First-principles data

Formula	Symmetry	Method	Result
gamma-Ca2SiO4	Pnma	r²SCAN	RMS atomic displacement (Ca, a axis, 298 K) 0.086 Å; b-axis RMS displacement of Ca at 298 K 0.078 Å; root mean square atomic displacement (Ca, ∥ c, 298 K) 0.079 Å; RMS atomic displacement (Si, a axis, 298 K) 0.072 Å; b-axis RMS displacement of Si at 298 K 0.069 Å; root mean square atomic displacement (Si, ∥ c, 298 K) 0.060 Å
gallium iodate (Ga(IO3)3)	#173	r²SCAN	root mean square atomic displacement (Ga, ∥ c, 298 K) 0.097 Å; root mean square atomic displacement (Ga, ⊥ c, 298 K) 0.085 Å; root mean square atomic displacement (I, ∥ c, 298 K) 0.097 Å; root mean square atomic displacement (I, ⊥ c, 298 K) 0.092 Å; root mean square atomic displacement (O, ∥ c, 298 K) 0.125 Å; root mean square atomic displacement (O, ⊥ c, 298 K) 0.113 Å
Sr2Re6S11	#167	r²SCAN	root mean square atomic displacement (Sr, ∥ c, 298 K) 0.092 Å; root mean square atomic displacement (Sr, ⊥ c, 298 K) 0.149 Å; root mean square atomic displacement (Re, ∥ c, 298 K) 0.063 Å; root mean square atomic displacement (Re, ⊥ c, 298 K) 0.069 Å; root mean square atomic displacement (S, ∥ c, 298 K) 0.088 Å; root mean square atomic displacement (S, ⊥ c, 298 K) 0.090 Å
SrCaLaBiO6	#7	r²SCAN	RMS atomic displacement (O, a axis, 298 K) 0.095 Å; b-axis RMS displacement of O at 298 K 0.094 Å; root mean square atomic displacement (O, ∥ c, 298 K) 0.098 Å
DyBi2O4Cl	#123	r²SCAN	root mean square atomic displacement (Dy, ∥ c, 298 K) 0.087 Å; root mean square atomic displacement (Dy, ⊥ c, 298 K) 0.069 Å; root mean square atomic displacement (Bi, ∥ c, 298 K) 0.076 Å; root mean square atomic displacement (Bi, ⊥ c, 298 K) 0.074 Å; root mean square atomic displacement (O, ∥ c, 298 K) 0.094 Å; root mean square atomic displacement (O, ⊥ c, 298 K) 0.078 Å
K6O2IBr	#123	r²SCAN+rVV10	root mean square atomic displacement (K, ∥ c, 298 K) 0.182 Å; root mean square atomic displacement (K, ⊥ c, 298 K) 0.183 Å; root mean square atomic displacement (O, ∥ c, 298 K) 0.116 Å; root mean square atomic displacement (O, ⊥ c, 298 K) 0.116 Å; root mean square atomic displacement (I, ∥ c, 298 K) 0.150 Å; root mean square atomic displacement (I, ⊥ c, 298 K) 0.145 Å
double perovskite La2NiTiO6	-	r²SCAN+U	RMS atomic displacement (La, a axis, 298 K) 0.073 Å; b-axis RMS displacement of La at 298 K 0.077 Å; root mean square atomic displacement (La, ∥ c, 298 K) 0.072 Å; RMS atomic displacement (Ni, a axis, 298 K) 0.062 Å; b-axis RMS displacement of Ni at 298 K 0.063 Å; root mean square atomic displacement (Ni, ∥ c, 298 K) 0.062 Å
BaAgBiS3	#11	r²SCAN+rVV10	RMS atomic displacement (Ag, a axis, 298 K) 0.164 Å; b-axis RMS displacement of Ag at 298 K 0.142 Å; root mean square atomic displacement (Ag, ∥ c, 298 K) 0.123 Å; RMS atomic displacement (Ba, a axis, 298 K) 0.118 Å; b-axis RMS displacement of Ba at 298 K 0.093 Å; root mean square atomic displacement (Ba, ∥ c, 298 K) 0.111 Å
CaGeSeO6	#149	r²SCAN	root mean square atomic displacement (O, ∥ c, 298 K) 0.082 Å; root mean square atomic displacement (O, ⊥ c, 298 K) 0.074 Å
RbMo(SO4)2	#147	r²SCAN+U	root mean square atomic displacement (O, ∥ c, 298 K) 0.140 Å; root mean square atomic displacement (O, ⊥ c, 298 K) 0.118 Å
DyBi2O4Br	#123	r²SCAN	root mean square atomic displacement (Br, ∥ c, 298 K) 0.129 Å; root mean square atomic displacement (Br, ⊥ c, 298 K) 0.117 Å
lanthanum beryllate (La2Be2O5)	#15	r²SCAN	RMS atomic displacement (O, a axis, 298 K) 0.088 Å; b-axis RMS displacement of O at 298 K 0.087 Å; root mean square atomic displacement (O, ∥ c, 298 K) 0.090 Å